Computed values

Within SevenNet-0 (machine-learned potential), WSiC2 (P3m1) is found to have a unit cell volume (8 atoms) of 92.30 Å³.
SnMoO4 (I4_1md, No. 109) was studied in HSEsol, where its volume of the conventional unit cell equals 274.8 Å³ and its number of formula units Z equals 4.
Within rSCAN, Al2ScSn (P4/mmm, No. 123) is found to have a cell volume V (Z = 1) of 76.72 Å³ and a volume per atom of 19.18 Å³.
Within DFT-PBEsol, FeInF6 (R-3m, No. 166) (remark: not the ground state; doubtful) is found to have a volume of the unit cell (hexagonal axes) of 264.9 Å³ and a number of formula units Z of 3.
PdCu4As (F-43m, No. 216) was studied in SCAN, where its conventional cell volume (24 atoms) equals 310.3 Å³.
calcium hexafluorosilicate (Fm-3m, No. 225) was studied in PET-MAD-S 1.6 (machine-learned potential), where its cell volume equals 488.4 Å³ and its number of atoms in the cell equals 32.
Within r²SCAN+rVV10, CdGaSbSe (R3m) is found to have a cell volume V (hexagonal axes) of 341.0 Å³, a number of formula units Z of 3 and a volume per atom of 28.42 Å³.
Within PET-OMAD-S (machine-learned potential), SrCa2Te3 (P-3m1, No. 164) is found to have a unit cell volume (6 atoms) of 196.2 Å³.
LiAgO (F-43m, No. 216) was studied in MS2, where its unit-cell volume (12 atoms) equals 152.7 Å³ and its volume per atom equals 12.72 Å³.
Within vdW-DF-C09, molybdenum trioxide (Pnna, No. 52) is found to have a volume of the conventional unit cell (16 atoms) of 206.1 Å³.
titanium diselenide (Fd-3m, No. 227) was studied in r²SCAN+rVV10, where its cell volume V equals 1059 Å³, its number of formula units Z equals 16 and its volume per atom equals 22.07 Å³.
Ag3ScIn2Se6 (C2/m) was studied in DFT (r2SCAN), where its unit-cell volume equals 657.3 Å³ and its number of formula units Z equals 2.
SrPdCdGa2 (P4/nmm, No. 129) was studied in MACE-MPA-0 (machine-learned potential), where its unit cell volume (Z = 2) equals 226.4 Å³.
Within PET-OMAD-S (machine-learned potential), Zr2BAs (Cmcm, No. 63) is found to have a volume of the conventional unit cell of 259.7 Å³ and a number of atoms in the cell of 16.
Within r²SCAN+rVV10, HfBeZn (Immm, No. 71) is found to have a unit cell volume of 176.4 Å³, a number of atoms in the cell of 12 and a volume per atom of 14.70 Å³.
Y8AsP3Sb4 (I4/mmm, No. 139) was studied in r²SCAN+SOC, where its volume of the unit cell equals 855.4 Å³ and its number of formula units Z equals 2.